With the learned potential PET-MAD, at its own relaxed structure and not DFT's, we obtain for A15 Ta3Si (Pm-3n) a V0 (MLIP-relaxed structure) of 16.58 A^3/atom, an E_f (MLIP energies, MLIP-relaxed geometries) of -0.329 eV atom⁻¹ and a ML-potential decomposition energy (negative if stable, all structures relaxed with the same potential) of 141 meV per atom. Experiment gives Ta3Si (P42/n) a formation enthalpy of -36.9 kcal/mol (298 K).
With the learned potential PET-MAD, at its own relaxed structure and not DFT's, we obtain for ScSn (I4₁/amd) a V0 (MLIP-relaxed structure) of 22.55 A^3/atom, an E_f (MLIP energies, MLIP-relaxed geometries) of -0.699 eV atom⁻¹ and a ML-potential decomposition energy (negative if stable, all structures relaxed with the same potential) of -11 meV per atom.